Calculated properties

1. cristobalite-type BPO4 [I-4]: DFT (r2SCAN) powder SHG coefficient 0.73 pm/V, maximum SHG coefficient d for parallel pump and harmonic polarizations 1.00 pm/V, Miller δ 0.205 pm/V
2. pharmacolite (CaHAsO4·2H2O): DFT (r2SCAN) powder SHG coefficient 0.50 pm/V, maximum SHG coefficient d for parallel pump and harmonic polarizations 0.76 pm/V, Miller δ 0.121 pm/V
3. tetragonal MgZnS2 [I-42d]: DFT (r2SCAN) powder SHG coefficient 3.85 pm/V, maximum SHG coefficient d for parallel pump and harmonic polarizations 5.26 pm/V, Miller δ 0.089 pm/V
4. ordered inverse spinel MgGa2O4 [P4_122]: DFT (r2SCAN) powder SHG coefficient 0.00 pm/V, maximum SHG coefficient d for parallel pump and harmonic polarizations 0.00 pm/V
5. Ba3SiO5 [P-43m]: DFT (r2SCAN) powder SHG coefficient 4.34 pm/V, maximum SHG coefficient d for parallel pump and harmonic polarizations 5.93 pm/V, n 1.82, Miller δ 0.351 pm/V
6. tetragonal Ba2HfZrN4 [P4mm]: DFT (r2SCAN) powder SHG coefficient 4.93 pm/V, maximum SHG coefficient d for parallel pump and harmonic polarizations 8.90 pm/V, Miller δ 0.028 pm/V
7. trigonal WMo2Se4S2 [P3m1]: DFT (r2SCAN) powder SHG coefficient 9.22 pm/V, maximum SHG coefficient d for parallel pump and harmonic polarizations 13.3 pm/V, Miller δ 0.008 pm/V
8. orthorhombic AgCuS [Cmcm]: DFT (r2SCAN) powder SHG coefficient 0.00 pm/V, maximum SHG coefficient d for parallel pump and harmonic polarizations 0.00 pm/V
9. CaC2O2N2 [R3c]: DFT (r2SCAN) powder SHG coefficient 2.43 pm/V, maximum SHG coefficient d for parallel pump and harmonic polarizations 3.52 pm/V, Miller δ 0.247 pm/V
10. orthorhombic Na2HPO3·5H2O [Pmn2_1]: DFT (r2SCAN) powder SHG coefficient 0.14 pm/V, maximum SHG coefficient d for parallel pump and harmonic polarizations 0.24 pm/V, Miller δ 0.093 pm/V
11. monoclinic Cu2ZnSiSe2S2 [C2]: DFT (r2SCAN) powder SHG coefficient 8.00 pm/V, maximum SHG coefficient d for parallel pump and harmonic polarizations 10.9 pm/V, Miller δ 0.030 pm/V
12. tetragonal AgBiCr2O8 [I-4]: DFT (r2SCAN) powder SHG coefficient 19.2 pm/V, maximum SHG coefficient d for parallel pump and harmonic polarizations 26.3 pm/V, Miller δ 0.098 pm/V
13. tetragonal Ba4HfTi3O12 [I4mm]: DFT (r2SCAN) powder SHG coefficient 6.32 pm/V, maximum SHG coefficient d for parallel pump and harmonic polarizations 7.59 pm/V, Miller δ 0.082 pm/V
14. monoclinic Pb2NbO2(SeO3)2Cl [P2_1]: DFT (r2SCAN) powder SHG coefficient 0.99 pm/V, maximum SHG coefficient d for parallel pump and harmonic polarizations 1.58 pm/V, Miller δ 0.029 pm/V
15. triclinic BiTiNbO6 [P1]: DFT (r2SCAN) powder SHG coefficient 2.84 pm/V, maximum SHG coefficient d for parallel pump and harmonic polarizations 5.94 pm/V, Miller δ 0.032 pm/V
16. Ca2ScGaS5 [Cmc21]: DFT (r2SCAN) powder SHG coefficient 5.20 pm/V, maximum SHG coefficient d for parallel pump and harmonic polarizations 7.71 pm/V, Miller δ 0.048 pm/V
17. BaSrMgSbAs [Cmc21]: DFT (r2SCAN) powder SHG coefficient 9.51 pm/V, maximum SHG coefficient d for parallel pump and harmonic polarizations 11.3 pm/V, Miller δ 0.023 pm/V
18. monoclinic CaSb2S4 [C2]: DFT (r2SCAN) powder SHG coefficient 7.58 pm/V, maximum SHG coefficient d for parallel pump and harmonic polarizations 11.0 pm/V, Miller δ 0.032 pm/V
19. orthorhombic Ba2MgP2 [Cmc2_1]: DFT (r2SCAN) powder SHG coefficient 13.0 pm/V, maximum SHG coefficient d for parallel pump and harmonic polarizations 27.3 pm/V, Miller δ 0.046 pm/V
20. Ca2MgSi2O7 [P-421m]: DFT (r2SCAN) powder SHG coefficient 0.06 pm/V, maximum SHG coefficient d for parallel pump and harmonic polarizations 0.08 pm/V, Miller δ 0.011 pm/V
21. CaAlAsO [P63mc]: DFT (r2SCAN) powder SHG coefficient 3.47 pm/V, maximum SHG coefficient d for parallel pump and harmonic polarizations 4.14 pm/V, Miller δ 0.031 pm/V